Simulation summary

According to r²SCAN+rVV10, orthorhombic Np2RbBr7 (Cmmm) has an effective mass of electrons of 10.00 m0.

According to PBEsol, monoclinic Ag3NaFr4S4 (C2/m) (at 2 GPa) has an effective mass of electrons of 0.38 m0.

At the rev-vdW-DF2 level, Nb3TeI7 (P3m1) (-1.6% uniaxial strain along [11-20]) shows an effective mass of electrons of 0.76 m0.

At the r2SCAN level, monoclinic HgAg2GeS3Te (Cm) (remark: doubtful: the gap is so narrow that the bands may be inverted) shows an effective mass of electrons of 0.09 m0.

At the r2SCAN level, tetragonal AlBe2LiSe4 (I-42m) shows an effective mass of electrons of 0.42 m0.

According to r²SCAN+rVV10, trigonal NaCsB2Cl8 (P-3) has an effective mass of electrons of 1.50 m0.

According to LDA, trigonal Sn2ZrSSe5 (P3m1) has an effective mass of electrons of 0.41 m0.

According to HSE06, AuGaSnSe4 (I-4) has an effective mass of electrons of 0.15 m0.

According to r²SCAN+rVV10, rhombohedral CdNaCl3 (R-3) has an effective mass of electrons of 0.43 m0.

At the PBEsol level, monoclinic Pb2SiS4 (P21/m) shows an effective mass of electrons of 0.33 m0.

According to PBEsol, orthorhombic Al2PAs (Pmn21) (+2.4% uniaxial strain along [010]) has an effective mass of electrons of 0.32 m0.

According to HSE06 with spin-orbit coupling where it matters, over all directions, irarsite (IrAsS) (P213) (carriers: electrons) has an effective mass of electrons of 0.65 m0.

At the r²SCAN+U level, cubic Mn3ZnLi2O8 (P213) shows an effective mass of electrons of 1.40 m0.

At the r²SCAN+rVV10 level, KCaAs (P4/nmm) shows an effective mass of electrons of 0.28 m0.

At the optB88-vdW level, orthorhombic Al2S2BrI (Pmm2) shows an effective mass of electrons of 0.46 m0.

At the HISS level, monoclinic VMg2O4 (C2/m) (remark: doubtful) shows an effective mass of electrons of 4.72 m0.

At the r2SCAN level, orthorhombic ZnSrOTe (Pnma) shows an effective mass of electrons of 0.23 m0.

At the HSE06 level, monoclinic La4SeS3Cl4 (Pm) shows an effective mass of electrons of 0.68 m0.

According to r2SCAN, monoclinic Mo4Nd2LiRbO16 (C2/c) has an effective mass of electrons of 15.00 m0.

At the r2SCAN level, tetragonal K2GeF2Cl4 (I4/mmm) shows an effective mass of electrons of 0.67 m0.

According to TM, tetragonal CdBeSiO4 (I-4) (on the lattice of BeCdGeO4) has an effective mass of electrons of 0.40 m0.

According to MS2, palmierite-type Nb2Ba3O8 (R-3m) (remark: doubtful) has an effective mass of electrons of 1.37 m0.

According to r²SCAN+U+rVV10, monoclinic CoPbRbCl5 (C2/c) has an effective mass of electrons of 15.00 m0.

At the r2SCAN level, tetragonal Pd2BaO3 (I41/amd) shows an effective mass of electrons of 1.20 m0.

According to r²SCAN+U, beta-FePO4 has an effective mass of electrons of 17.00 m0.

At the r²SCAN+rVV10 level, tetragonal Hg2Tl5I4Br5 (I4/mcm) shows an effective mass of electrons of 1.30 m0.

At the LDA level, TlHgSbBr6 (P312) shows an effective mass of electrons of 0.87 m0.

At the r2SCAN level, Li2BaZrS4 (I-42m) shows an effective mass of electrons of 1.10 m0.

At the r2SCAN level, trigonal Zn2HgCdS4 (P3m1) shows an effective mass of electrons of 0.15 m0.

According to r2SCAN, cubic MnKRb2H6 (Fm-3m) has an effective mass of electrons of 1.00 m0.

According to r²SCAN+U, monoclinic MoScSr2O6 (C2/m) has an effective mass of electrons of 0.99 m0.

At the r2SCAN level, rutile-type ZrO2 (P42/mnm) (remark: doubtful) shows an effective mass of electrons of 0.82 m0.